Nd6N3S4Br [Pnma, no. 62] was studied in r2SCAN shifted to the HSE06 gap (remark: 4f levels left out), where its theoretical offset of the absorption onset above the band gap equals 0.38 eV, its direct absorption onset at α = 10 μm⁻¹ equals 3.48 eV, its direct-transition absorption coefficient α(589 nm) equals 0.00 per μm and its ideal solar cell efficiency for a 0.5 μm thick absorber with direct absorption only equals 10.2 %. CS2 [Pa-3, no. 205] (under biaxial strain of -1.6% in the (001) plane) was studied in HSE06+D3, where its mean atomic volume equals 30.2 Å³/atom. Sc6Sb5Te [P4/mmm] (spin-orbit: if heavy) was studied in the Boltzmann equation for a metal (on r2SCAN's electron-phonon coupling, with PBEsol's spin-orbit correction), where its resistivity due to phonon scattering at 300 K, calculated with the r2SCAN functional and any correction for spin-orbit interaction equals 27.19 μΩ-cm, its minimum eigenvalue of the electron-phonon resistivity tensor ρ_e-ph at 300 K equals 27.09 μΩ-cm, its electrical resistivity anisotropy ratio (max/min) equals 1.01, its r2SCAN electron mean free path at 300 K, including any spin-orbit correction equals 14.0 nm, its Drude relaxation time at 300 K (r2SCAN, with any spin-orbit correction) equals 22.6 fs and its line resistivity at 8 nm linewidth and 300 K (square cross-section, r2SCAN with any spin-orbit coupling correction) equals 53.8 μΩ-cm. Within r²SCAN, the Y–F complex (Y(Zr)–F(O)) in zircon (ZrSiO4) is found to have a metastable (0/−) CTL above the VBM of 5.30 eV.